Calculated properties

Compound & Space group & Functional & Result \\
\hline
RhMo$_{2}$Ti$_{3}$ & P4/mmm & rev-vdW-DF2 & unit cell volume (Z = 1) 91.34 Å³ \\
MoCrCl$_{6}$ & Fdd2 & HSE06+D3 & unit cell volume 1469 Å³; number of atoms in the cell 64 \\
Ir$_{4}$Ti$_{3}$HfY$_{2}$ & C222 & DFT-LDA & unit cell volume 375.7 Å³; number of formula units Z 2 \\
VBaAsO$_{6}$ & P312 & r2SCAN meta-GGA & unit cell volume 123.6 Å³; number of atoms in the cell 9 \\
Pt$_{3}$Ru$_{6}$Nb$_{2}$Ta & C2/m & HSE06 hybrid DFT & cell volume 349.0 Å³; number of atoms in the cell 24 \\
lutetium titanate (Lu$_{2}$Ti$_{2}$O$_{7}$) & C2/m & r2SCAN meta-GGA & cell volume (22 atoms) 311.9 Å³ \\
BiPdAuO4 & C2/c & DFT (PBE) & unit cell volume 377.4 Å³; number of atoms in the cell 28 \\
NdCuO$_{2}$ & I4$_{1}$/amd & MACE-MPA-0 (machine-learned potential) & cell volume 246.1 Å³; number of formula units Z 4; volume per atom 15.38 Å³ \\
cubic aluminium fluoride & - & SCAN & conventional cell volume 46.29 Å³; number of atoms in the cell 4 \\
Ag$_{3}$Ca$_{3}$PSb$_{2}$ & P$\bar{6}$2m & DFT (PBEsol) & volume of the unit cell (9 atoms) 201.7 Å³; volume per atom 22.42 Å³ \\
YAl3Ga2N6 & P3m1 & DFT (PBEsol) & unit cell volume (Z = 1) 115.7 Å³; volume per atom 9.643 Å³ \\
La2PdIn2 & C2/m & DFT (PBEsol) & volume of the unit cell (20 atoms) 556.5 Å³ \\
InScLi$_{2}$Br$_{6}$ & P2$_{1}$ & r2SCAN+rVV10 & volume of the unit cell 550.2 Å³; number of formula units Z 2; volume per atom 27.51 Å³ \\
P$_{2}$Se$_{2}$S & Cmc2$_{1}$ & vdW-DF3-opt2 & unit-cell volume 490.8 Å³; number of formula units Z 4 \\
calcium stannate (CaSnO$_{3}$) & R$\bar{3}$ & DFT (PBEsol) & volume of the unit cell (hexagonal axes, 30 atoms) 399.6 Å³ \\
SnRb$_{2}$ClI$_{5}$ & I4mm & AM05 & cell volume V 788.5 Å³; number of atoms in the cell 18 \\
BiRbO$_{3}$ & Cmmm & r2SCAN+rVV10 & unit-cell volume (20 atoms) 312.8 Å³ \\
Sn$_{2}$Li$_{2}$YCa & P$\bar{3}$m1 & PET-MAD-S 1.6 (machine-learned potential) & unit cell volume (6 atoms) 146.2 Å³ \\
scandium oxyfluoride (ScOF) & Pmmn & r2SCAN+D4 & unit cell volume (Z = 2) 69.48 Å³; volume per atom 11.58 Å³ \\
Co$_{9}$P$_{4}$ & Pm$\bar{3}$m & r2SCAN meta-GGA & volume of the conventional unit cell 141.2 Å³; number of formula units Z 1; volume per atom 10.86 Å³ \\
ordered IrGe$_{0.5}$Si$_{0.5}$ & Pmn2$_{1}$ & PET-OMat-S (machine-learned potential) & unit-cell volume 122.4 Å³; number of atoms in the cell 8; volume per atom 15.30 Å³ \\
WMn$_{5}$Te$_{8}$ & C2 & r2SCAN+rVV10 & conventional cell volume 885.4 Å³; number of atoms in the cell 28 \\
C$_{10}$H$_{14}$O$_{4}$Pt & P$\bar{1}$ & r2SCAN+rVV10 & cell volume (29 atoms) 261.0 Å³ \\
GeIrTe & P2$_{1}$/c & DFT (PBE) & cell volume V (12 atoms) 248.2 Å³ \\